According to RPBE, the (10-1) surface of Ni5O6 [C2/m] has an adsorption energy of H by RPBE of -0.69 eV, an adsorption energy of CH3 by RPBE of 0.79 eV and an adsorption energy of H less that of CH3 by RPBE of -1.48 eV.
At the HSE06 level, TaTe3Se [Ama2, orthorhombic] (remark: without LO-TO splitting) shows a top optical phonon of 203 cm-1.
At the r²SCAN level, Hf3Ni2CuAl3 [P-62m, hexagonal] shows an absorption of a small sphere in water (400 to 700 nm) of 12 μm²/μm³ and an absorption of a small sphere in water (700 to 1350 nm) of 4.1 μm²/μm³.
According to r²SCAN, a (10-13) slab of ScOs2BC2 [P63/mmc, hexagonal] has a surface energy of 2.1 J/m2.
At the r2SCAN+rVV10 shifted to the HSE06 gap level, TaI2Cl2 [Immm] shows a refractive index at long wavelengths of 2.39, an electronic permittivity of 5.73, a refractive index at 589 nm of 2.63, a birefringence at long wavelengths of 0.234, a birefringence at 589 nm of 0.315 and an onset of direct absorption at 1 per μm of 2.61 eV.
At the r²SCAN level, Hf2Ag [I4/mmm, tetragonal] shows an absorption of a small sphere in water (400 to 700 nm) of 12 μm²/μm³ and an absorption of a small sphere in water (700 to 1350 nm) of 4.7 μm²/μm³.
At the r²SCAN level, PbY6O12 [P-1] shows a volume of 14 Å³/atom.
According to r²SCAN, orthorhombic Fe3B has a rms displacement along one axis at 298 K (Fe) of 0.064 Å and a rms displacement along one axis at 298 K (B) of 0.073 Å.